DFT results

With r²SCAN, we obtain for FeGeHf (P6̄2m) an energy above hull of 21 meV/atom, a cohesive energy of 5.51 eV/atom, a density of 10.91 g/cm³ and a formation energy with spin-orbit coupling of -0.538 eV/atom. Calculations on vivianite (Fe₃(PO₄)₂·8H₂O) with r2SCAN+U+rVV10 yield an energy above hull of 0.0 meV/atom and a density of 2.79 g/cm³. In the lab, Fe3(PO4)2·8H2O (C2/m) shows a density of 2.68 g/cm³ (vivianite, specific gravity). With r2SCAN+rVV10, we obtain for O₂Pd (Cmce) an energy above hull of 40 meV/atom, a cohesive energy of 3.85 eV/atom and a density of 6.65 g/cm³. When O2Pd (rutile, P42/mnm) is measured, the density is 7.44 g/cm³ (powder, pycnometric). Calculations on IIrKO₆ (P312) with r²SCAN yield an energy above hull of 52 meV/atom, a cohesive energy of 3.74 eV/atom, a density of 5.35 g/cm³ and a formation energy with spin-orbit coupling of -0.821 eV/atom. Calculations on CsNaAu2 (Pnma) with r²SCAN yield an energy above hull of 33 meV/atom, a cohesive energy of 2.48 eV/atom, a density of 7.09 g/cm³ and a formation energy with spin-orbit coupling of -0.289 eV/atom. With r2SCAN+rVV10, we obtain for C₁₆H₁₂CdO₅ (P2/c) an energy above hull of 156 meV/atom, a cohesive energy of 5.25 eV/atom and a density of 2.01 g/cm³. With r2SCAN+U, we obtain for CrVO4-type O₄PTi (Cmcm) an energy above hull of 0.0 meV/atom and a density of 3.50 g/cm³. With r2SCAN+U+rVV10, we obtain for Ni2IBr3 (P-3m1) an energy above hull of 10 meV/atom, a density of 5.27 g/cm³ and a formation energy with spin-orbit coupling of -0.553 eV/atom. Calculations on C₃₈H₂₀N₄O₂ (P1̄) with r2SCAN+rVV10 yield an energy above hull of 250 meV/atom, a cohesive energy of 5.66 eV/atom and a density of 1.51 g/cm³. Calculations on Ca₃In₂N₆Np (C2/m) with r²SCAN yield an energy above hull of 24 meV/atom, a cohesive energy of 4.63 eV/atom, a density of 6.79 g/cm³ and a formation energy with spin-orbit coupling of -0.975 eV/atom. With r2SCAN+rVV10, we obtain for C₁₆H₁₅NO₅ (P2₁) an energy above hull of 259 meV/atom, a cohesive energy of 5.03 eV/atom and a density of 1.47 g/cm³. With r²SCAN, we obtain for Al₅As₂PSe₃ (Pmm2) an energy above hull of 6 meV/atom, a cohesive energy of 3.97 eV/atom and a density of 3.54 g/cm³.